DFT results

| compound | space group | case | functional | result |
|---|---|---|---|---|
| W<sub>2</sub>CuYbO<sub>8</sub> | P2/c | at 600 K | r2SCAN | lattice thermal conductivity (a) 1.7 W/(m K); lattice thermal conductivity (b) 0.76 W/(m K); lattice thermal conductivity (c) 1.3 W/(m K) |
| GaIrFeHf | F-43m | at 300 K | r2SCAN | lattice thermal conductivity 12 W/(m K); isotopically pure lattice thermal conductivity 12 W/(m K); lattice thermal conductivity in 100 nm grains 7.8 W/(m K); lattice thermal diffusivity 4.3 mm²/s; isochoric heat capacity 2.67 MJ/(m³ K); heat capacity weighted anharmonic linewidth percent of frequency 0.49 |